{"compound": "tetragonal WSi2(110)/tetragonal K2HgO2(001)", "method": "r²SCAN+rVV10", "closest atomic contact across the interface [Å]": 3.33, "interface dipole potential [eV]": 1.41}
{"compound": "hexagonal Ga3PdNi2Sc3", "space_group": "P-62m", "method": "r²SCAN", "magnitude of the Ni quadrupole coupling constant [MHz]": 31.3, "highest Ni NQR frequency [MHz]": 15.6, "principal component of the electric field gradient at the palladium site [×10²¹ V/m²]": 4.71, "ηQ(Pd)": 0.00, "magnitude of the Pd quadrupole coupling constant [MHz]": 75.1, "highest Pd NQR frequency [MHz]": 22.5}
{"compound": "orthorhombic SnZnN2", "space_group": "Pna2_1", "method": "r²SCAN", "stiffness matrix element C11 [GPa]": 259, "stiffness matrix element C12 [GPa]": 112, "stiffness matrix element C13 [GPa]": 90.2, "stiffness matrix element C22 [GPa]": 247, "stiffness matrix element C23 [GPa]": 87.9, "stiffness matrix element C33 [GPa]": 277}
{"compound": "tetragonal CuLaO", "space_group": "P4/nmm", "method": "SevenNet-0 (machine-learned potential)", "lowest optical phonon frequency at Γ (imaginary shown as negative) [cm^-1]": -90.96}